Calculations on CaNiCu in Imma, No. 74 with r²SCAN yield an imaginary part of the interband dielectric function at 3 eV of 8.2 and an imaginary part of the interband dielectric function at 5 eV of 4.4.

With r²SCAN, we obtain for La6CoIn2C in R-3, No. 148 a plasma energy of 2.27 eV, an rms Fermi velocity ⟨v_F²⟩^(1/2) of 2.80 ×10⁵ m/s, an interconnect figure of merit ρλ of 28.3 ×10⁻¹⁶ Ω m², a smallest principal plasma frequency of 2.16 eV, a Drude plasma energy (maximum over directions) of 2.32 eV and a ρ × λ (best axis) of 27.6 ×10⁻¹⁶ Ω m².

Calculations on BaSc2Bi2 in I4/mmm, No. 139 with r²SCAN+rVV10 yield a number of electrons in occupied 5p states per Ba atom of 6.0, a barium 5p band centre (filled states only, Fermi level at zero) of -14.50 eV, a number of electrons in occupied 3d states per Sc atom of 1.9, a scandium 3d band centre (filled states only, Fermi level at zero) of -1.52 eV, a number of electrons in occupied 6s states per Bi atom of 1.7 and a bismuth 6s band centre (filled states only, Fermi level at zero) of -11.07 eV.

Calculations on Sr4SbAs in P4/mmm with r²SCAN yield a DOS near E_F (about ±0.2 eV) of 0.469 states/eV per atom, a polarization-averaged intraband plasma energy of 2.996 eV, an in-plane Drude plasma frequency of 2.958 eV, a c-axis unscreened plasma energy of 3.071 eV, an orientation-averaged ρλ product of 29.58 10⁻¹⁶ Ω m² and a ρ_0λ within the basal plane of 30.04 10⁻¹⁶ Ω m².

With r²SCAN, we obtain for InAl2AsP2 in P3m1 (remark: without LO-TO splitting) a top zone-centre optical mode of 436 cm^-1.

With r²SCAN+rVV10 shifted to the HSE06 gap, we obtain for CaCeAs2 in R-3m, No. 166 a calculated optical absorption onset relative to E_g of 0.54 eV, a photon energy hν at the 10 per micron onset of direct absorption of 1.77 eV, an absorption coefficient at 589 nm from direct transitions of 39 per μm and an ideal solar cell efficiency η (thickness L = 0.5 μm, direct absorption) of 18.0 %.

Calculations on a neutral C_i center in BaFe2Al9 in P6/mmm, No. 191 (supercell size: 24 atoms, reference: pure elements) with HSE (remark: doubtful: it includes the strain energy of another functional's geometry) yield a formation enthalpy of 2.2 eV.

With r²SCAN + SOC, we obtain for AgAl(SeO3)2 in Pna2_1, No. 33 a r²SCAN bandgap including SOC of 3.62 eV.

With GGA-PBEsol, we obtain for a Ga_V center in tetragonal lanthanum vanadate (sublattice concentration 1/6) an energy of substitution of 7.7 eV.

Calculations on Ti3CPN in P-3m1, No. 164 with r²SCAN yield a CIELAB lightness L* of 78, an a* (CIELAB colour) of -1, a CIELAB b* of 4 and a CIELAB chroma of 4.

Calculations on NaAgSrI4 in Imma with r²SCAN+rVV10 yield an E above hull of 31 meV per atom, a cohesive energy of the solid of 3.02 eV per atom, a mass density of 4.44 g/cm^3 and a formation enthalpy with spin-orbit coupling of -1.283 eV per atom.

Calculations on LaMg2Pd2Ga2 in R-3m with r²SCAN yield a number of electrons in occupied 5d states per La atom of 2.1, a lanthanum 5d band centre (filled states only, Fermi level at zero) of -2.19 eV, a number of electrons in occupied 4f states per La atom of 0.2, a lanthanum 4f band centre (filled states only, Fermi level at zero) of -1.55 eV, a number of electrons in occupied 4d states per Pd atom of 9.4 and a palladium 4d band centre (filled states only, Fermi level at zero) of -3.43 eV.

With r²SCAN, we obtain for Hf2PtN in Cmcm a formation energy per atom of -1.5 eV per atom.

With r²SCAN+rVV10, we obtain for C8H7BF3K in Pca21 an elastic stiffness constant C11 of 26.5 GPa, an elastic stiffness constant C12 of 7.1 GPa, an elastic stiffness constant C13 of 3.2 GPa, an elastic stiffness constant C22 of 22.0 GPa, an elastic stiffness constant C23 of 3.9 GPa and an elastic stiffness constant C33 of 19.1 GPa.

Calculations on a neutral Vac_V center in CrVS3 in P2_1/m, No. 11 (vanadium-rich environment) with r²SCAN yield a formation enthalpy of 3.5 eV.

With r²SCAN, we obtain for Co4NiRh in P-6, No. 174 a largest atom-resolved magnetic moment of 2.00 Bohr magnetons, a μ_0M of 1.52 T, a spin polarization ratio at the Fermi energy (absolute value) of 71 % and an energetic preference for ferromagnetism over the lowest-lying alternative ordering of 154 meV per magnetic atom.

Calculations on Rb2Ag2ThS4 in C2/m, No. 12 with r²SCAN+rVV10 yield a volume per atom of 26 Å³ per atom.

With r²SCAN, we obtain for AuCu3-type MgPd3 a density of states at the Fermi level of 0.91 per eV per atom.

Calculations on Dy on Sr's site in Sr7Zr(BO3)6 in R-3 (site 3a at 0 0 0, in the growth that favours it most) with r²SCAN with HSE06 band edges (remark: further charges may be stable) yield a midgap formation energy of -0.73 eV.

Calculations on a V_S center in CdBeS2 in I-42d, No. 122 with HSE yield a (0/+2) transition level above the valence band of 1.54 eV and a (0/+2) transition level below the conduction band of 1.98 eV.

Calculations on CdIn4P4S in R3m with r²SCAN and r²SCAN+rVV10 yield a highest LO frequency of the IR-active modes of 345 cm^-1.

Calculations on alpha-AgCuPO4 with r²SCAN yield an antiferromagnetic-to-paramagnetic transition temperature of 15 K, a mean-field ordering temperature of 60 K, a Weiss constant θ of -47 K, a magnon bandwidth of 27 meV, a maximum spin-wave velocity of 11 km s⁻¹ and a smallest spin wave velocity of 2.1 km s⁻¹.

With r²SCAN+rVV10, we obtain for a small electron polaron in Pd(IO3)2 (palladium iodate) in Pbca, No. 61 an energy gain upon self-trapping of 0.24 eV, a depth of the level below the bottom of the conduction band of 0.79 eV, an energy cost of the lattice distortion of 0.55 eV and an activation energy for hopping of 0.13 eV.

Calculations on MgCuZn2Se4 in I-42m (on the lattice of MgAgZn2Se4) with r²SCAN yield a DOS near E_F (about ±0.2 eV) of 0.662 states/eV per atom.